Simulation summary

Sc3NdO8 in Cm; DFT-PBEsol; cell volume 272.2 Å³; number of formula units Z 2
AgBaSbO4 in P-42c; SevenNet-0+D3(BJ) (machine-learned potential); cell volume (Z = 2) 328.8 Å³
Ni2TiZrGe4 in P4mm; DFT (r2SCAN); cell volume 122.6 Å³; number of formula units Z 1
WO3 in P31c; r²SCAN+D4; cell volume (Z = 4) 195.2 Å³
ZrHf9 in P-6m2; DFT-PBEsol; cell volume 216.3 Å³; number of formula units Z 1
ordered Cs2CdSe1.5S0.5 in Cm; r²SCAN+D3(BJ)-ATM; cell volume 746.8 Å³; number of atoms in the cell 20
Bi2O2F6 in P2_1/c; DFT (r2SCAN); cell volume (Z = 2) 303.0 Å³
Si3C in Imm2; GFN1-xTB (tight binding); cell volume 259.5 Å³; number of atoms in the cell 16
MoAs in I41md; DFT (r2SCAN); cell volume (8 atoms) 129.5 Å³
Sn8AuNi in C222; DFT (r2SCAN); cell volume 481.6 Å³; number of formula units Z 2
MoW2Si6 in C222; DFT (r2SCAN); cell volume 239.9 Å³; number of formula units Z 2
BaIr2Ni in R3m; DFT-PBEsol; cell volume (hexagonal axes) 264.3 Å³; number of formula units Z 3; volume per atom 22.03 Å³
AlCo5Fe2 in I4/mmm; DFT (r2SCAN); cell volume (Z = 2) 182.2 Å³
GaV4C2As in P-6m2; SOGGA; cell volume 91.98 Å³; number of formula units Z 1
Au2Sc in I4/mmm; SCAN; cell volume 107.3 Å³; number of atoms in the cell 6; volume per atom 17.89 Å³
SnLi2F6 in P-31m; DFT (LDA); cell volume 91.75 Å³; number of atoms in the cell 9